First-principles data

According to revPBE, Co3PtNi3 [R3m] (remark: another spin order may be lower) has a magnetic moment of 7.21 μB/formula unit. At the DFT (PBE) level, FeCoO2 [P-3m1, No. 164] (remark: another spin order may be lower) shows a total magnetic moment per formula unit of 6.89 μB. At the r2SCAN+rVV10 level, NaInSe2 [R-3m, No. 166] shows a total spin moment of 0.00 μB/formula unit. According to PBEsol+SOC, Ni3O8 [R-3] (remark: not the ground state) has a net magnetic moment of 3.56 μB/formula unit. At the HISS level, TiMoPt6 [P4/mmm, No. 123] (remark: another spin order may be lower) shows a total spin moment of 2.31 μB per formula unit. According to HSE06 hybrid DFT, KBC5 [P-6m2, No. 187] has a net moment of 0.00 μB per formula unit. At the HSE06 hybrid DFT level, Rh2NiSb [I4/mmm, No. 139] (remark: other calculations of this phase find no net moment) shows a net moment per formula unit of 1.58 μB. According to DFT (PBEsol), UNi2P2 [I4/mmm, No. 139] (remark: other calculations of this phase find no net moment) has a total magnetic moment of 1.66 μB/formula unit. According to r2SCAN meta-GGA, Zr3SiC [Cmcm, No. 63] has a net magnetic moment of 0.00 μB/formula unit. At the HSE06 hybrid DFT level, Bi(CO3)F [Fdd2, No. 43] shows a net magnetic moment per formula unit of 0.00 μB. At the r2SCAN meta-GGA level, Ag6V2O7 [R-3, No. 148] shows a net magnetic moment of 0.00 μB per formula unit. At the r2SCAN+rVV10 level, YScBr4Cl2 [C2/m, No. 12] shows a magnetic moment per formula unit of 0.00 μB. According to r2SCAN+U+rVV10, YFeO2(AsO4) [P21/m, No. 11] has a net moment of 0.00 μB/formula unit. At the r2SCAN meta-GGA level, Zr2V12P7 [P-6] shows a total magnetic moment per formula unit of 0.66 μB. At the r2SCAN meta-GGA level, BaTb2MgO5 [Immm] (remark: 4f moments left out) shows a magnetic moment per formula unit of 0.00 μB. According to r2SCAN meta-GGA, VReO4 [Cmmm, No. 65] has a net moment of 0.00 μB per formula unit. According to HSE06 hybrid DFT, MgSnO3 [Pna21, No. 33] has a magnetic moment of 0.00 μB/formula unit. At the r2SCAN meta-GGA level, CdCr2Se3S [Imm2] shows a magnetic moment per formula unit of 6.00 μB. According to r2SCAN meta-GGA, LiCa2FeN2 [P42/mcm, No. 132] has a total spin moment of 3.0 μB per formula unit. At the MS-B86bl level, Mn3CuAl4 [Pmmm, No. 47] (remark: other calculations of this phase find no net moment) shows a total magnetic moment of 6.66 μB per formula unit. At the EV93 level, TbSeO3Cl [Pnma] (remark: other calculations of this phase find no net moment) shows a total magnetic moment per formula unit of 6.0 μB. According to r2SCAN+U, MnCrO4 [P-421m] has a total magnetic moment per formula unit of 0.00 μB. At the vdW-DF-C09 level, Mg2MnPN4 [Fmm2, No. 42] shows a total spin moment per formula unit of 0.00 μB. According to r2SCAN meta-GGA, MgCN2 [R-3m, No. 166] has a total magnetic moment of 0.00 μB/formula unit. According to r2SCAN meta-GGA, MnFeGa [Pnma] has a net magnetic moment of 5.75 μB per formula unit. At the r2SCAN meta-GGA level, CaAlSiH [P3m1] shows a net magnetic moment of 0.00 μB per formula unit. According to WC, CoNiCuAl [I-4m2] (remark: another spin order may be lower) has a magnetic moment of 0.90 μB/formula unit. At the r2SCAN+U level, FeRuO4 [P21/c] shows a net moment of 0.00 μB/formula unit. According to vdW-DF-cx, Ca2PaN2 [P-3m1, No. 164] has a magnetic moment of 0.00 μB/formula unit. At the r2SCAN meta-GGA level, delafossite CuAlO2 [R-3m] shows a magnetic moment of 0.00 μB/formula unit. At the r2SCAN meta-GGA level, GaSi2 [Pmna, No. 53] shows a total spin moment per formula unit of 0.00 μB. According to r2SCAN+rVV10, Ac5Sn3O [P63/mcm, No. 193] has a magnetic moment per formula unit of 0.00 μB.